Computed values

According to r2SCAN+rVV10 shifted to the HSE06 gap, NaLaSe4 in P4/nbm has a n⊥c (λ = 589 nm) of 3.19 and a refractive index at 589 nm for light polarized along c of 2.46.
According to r2SCAN meta-GGA, Cr2HfS4 in C2/m has a square root of the a-axis mean-square displacement of Cr at 298 K of 0.081 Å, a √⟨u_b²⟩ of Cr at 298 K of 0.087 Å, a √⟨u_c²⟩ of Cr at 298 K of 0.080 Å, a square root of the a-axis mean-square displacement of Hf at 298 K of 0.070 Å, a √⟨u_b²⟩ of Hf at 298 K of 0.077 Å and a √⟨u_c²⟩ of Hf at 298 K of 0.081 Å.
According to r2SCAN+rVV10, Bi2Te2S(0001) on a Ge2Sb2Te5(0001) substrate has a work of separation per unit area of 0.32 J/m2 and a shortest film–substrate distance of 3.91 Å.
According to r2SCAN meta-GGA, Sc2CoNi in Fm-3m has an optical reflectivity R at 450 nm of 39 %, an optical reflectivity R at 550 nm of 42 %, an optical reflectivity R at 633 nm of 47 % and an optical reflectivity R at 650 nm of 49 %.
At the r2SCAN+U level, RbSnMoF6 in Imma shows a shortest Mo–F bond length of 2.05 Å, a shortest Sn–F bond length of 2.32 Å and a shortest Rb–F bond length of 3.02 Å.
According to r2SCAN meta-GGA, BaSr2OsO6(O2) in P2/m has an electron effective mass me* at 3° from a of 0.70 m_0, an electron effective mass along the b axis of 2.1 m_0 and an electron mass 3° off the ab-plane normal of 2.2 m_0.
At the r2SCAN + spin-orbit coupling level, holes in the valence band of C6H12O14P2Zn in P-1 (remark: The holes are so heavy that they may hop rather than move in bands, which the calculation assumes) shows a Seebeck coefficient S at T = 600 K and doping concentration 1e+18 cm⁻³ of 780 uV/K, a Seebeck coefficient S at T = 600 K and doping concentration 1e+19 cm⁻³ of 582 uV/K, a Seebeck coefficient S at T = 600 K and doping concentration 1e+20 cm⁻³ of 384 uV/K and a Seebeck coefficient S at T = 600 K and doping concentration 1e+21 cm⁻³ of 184 uV/K.
At the MS-PBEl level, a nitrogen-on-oxygen substitution (site 2 of 4) in Ba3ZrTa2O9 in P4/mmm (1 in 18) shows an energy of substitution of 2.54 eV.
At the r2SCAN meta-GGA level, Li5AgCu4 in Cmmm (-1.5% uniaxial strain along [100]) shows a lowest optical-branch frequency at the BZ center (negative for an imaginary mode) of 55.01 cm-1.
According to HISS, TiCoAl5 in P4/mmm has a lowest optical-branch frequency at the BZ center (negative for an imaginary mode) of 202.7 cm-1.
According to r2SCAN+rVV10, C18H18Bi2Br6S4 in P-1 has an energy above hull (E_hull) of 139 meV atom⁻¹, a cohesive energy Ec of 4.43 eV/atom, a mass density of 3.00 g/cm^3 and a formation energy with SOC of -0.103 eV/atom.
At the HSE06 hybrid DFT level, a fluorine-on-oxygen substitution complexed with an oxygen vacancy defect in anatase titanium dioxide shows an E_bind ((F_{O}–Vac_{O})^••• from F_{O}^• + Vac_{O}^••, > 0 is attractive) of -0.12 eV.
At the r2SCAN meta-GGA level, ordered Ta2Ga0.5Al0.5 in P4/mcc shows an Al–Al nearest-neighbor distance of 2.55 Å, a Ga–Ga nearest-neighbor distance of 2.55 Å and a shortest Ta–Ga bond length of 2.69 Å.
At the r2SCAN meta-GGA level, Sr8Y in I4/mmm shows a volume per atom of 52.9 Å^3/atom.
According to r2SCAN meta-GGA, TaVPdAu in P4mm has a main component Vzz of the EFG tensor at Ta of 9.59 ×10²¹ V/m², an EFG asymmetry parameter η at the Ta site of 0.02, a magnitude of e²qQ/h at the Ta site of 735 MHz, a highest nuclear quadrupole resonance frequency of tantalum of 157 MHz, a main component Vzz of the EFG tensor at V of 1.68 ×10²¹ V/m² and an EFG asymmetry parameter η at the V site of 0.10.
At the r2SCAN meta-GGA level, LaY3 in Cmcm shows a magnetic moment on the lanthanum atom of 0.22 μB.
At the r2SCAN+rVV10 level, orthorhombic SiSe2 in Ibam shows a Si phonon band center of 369 cm-1 and a Se phonon band center of 141 cm-1.
At the r2SCAN meta-GGA level, Cu3Rh3Se8 in R-3m shows a computed energy band gap of 0.00 eV.
According to DFT (PBEsol), Ag2CoSnS4 in I-4 (-1% biaxial strain in the (001) plane) has a volume per atom of 21.3 Å^3/atom.
At the r2SCAN+rVV10 shifted to the HSE06 gap level, Ba4OS3 in Pmm2 shows a n∞ of 2.08, an ε∞ of 4.31, an optical constant n at 589 nm of 2.17, a long-wavelength birefringence of 0.019, a birefringence at 589 nm of 0.016 and a constringence of 15.
At the r2SCAN meta-GGA level, Hf3PdSb7 in Pnma shows a N_5d(EF) of Hf in states/(eV·Hf atom) of 0.44, a N_4d(EF) of Pd in states/(eV·Pd atom) of 0.12, a N_5s(EF) of Sb in states/(eV·Sb atom) of 0.022 and a N_5p(EF) of Sb in states/(eV·Sb atom) of 0.20.
At the r2SCAN meta-GGA level, Zn2Hg4Se5Te in P3m1 shows a lowest optical-branch frequency at the BZ center (negative for an imaginary mode) of 16.21 cm-1.
According to r2SCAN + spin-orbit coupling, Mg2Co2Ga in P4/mbm has a Co orbital magnetic moment (spin quantization axis along c) of 0.056 μB and an orbital moment μL of Co for spins parallel to the a axis of 0.057 μB.
At the PBEsol+DMFT level, TiAgInSn in Pmmm shows a largest screened d-shell local moment in the paramagnetic phase of 0.246 μB, a largest unscreened (instantaneous) d-shell local moment of 1.717 μB and a quasiparticle mass enhancement of 1.210.
At the r2SCAN meta-GGA level, Y3HfAl8 in P3m1 shows a N_4d(EF) of Y in states/(eV·Y atom) of 0.76, a N_5d(EF) of Hf in states/(eV·Hf atom) of 0.99 and a N_3p(EF) of Al in states/(eV·Al atom) of 0.18.
At the r2SCAN meta-GGA level, Tm5Pt3 in P6_3/mcm shows an optical dielectric constant (real part, 633 nm) of -4.2 and an ε2 at 633 nm of 19.
According to r2SCAN meta-GGA, YAgOTe in P4/nmm has a shortest Y–O bond length of 2.28 Å, an Ag–Ag nearest-neighbor distance of 2.86 Å and a shortest Ag–Te bond length of 2.91 Å.
According to SevenNet-l3i5 (machine-learned potential), CaRhNiGe2 in I-4m2 has a volume per atom of 17.7 Å^3/atom.
According to DFT-LDA, CaCoSb2 in P4/nmm (at 2 GPa) has a magnetic moment per atom of 0.13 μB per atom.
At the r2SCAN meta-GGA level, Y8Pt in P-62m shows a computed SOC-corrected band gap of 0.00 eV.
According to r2SCAN+rVV10 with HSE06 band edges, P63mc KSnAs(10-10) on P-3m1 BaMg2Bi2(0001) has a conduction band step from the substrate to the film of 0.32 eV.
According to r2SCAN meta-GGA, Sc2Fe3Ru in R-3m has a stiffness coefficient c11 of 216 GPa, a stiffness coefficient c12 of 83.9 GPa, a stiffness coefficient c13 of 88.2 GPa, a stiffness coefficient c33 of 257 GPa, a stiffness coefficient c44 of 70.2 GPa and a stiffness coefficient c14 of 14.0 GPa.